{"compound": "Nb2WMoSe8", "space_group": "Imm2", "method": "r2SCAN+rVV10", "cell volume V [Å³]": 516.2, "number of atoms in the cell": 24}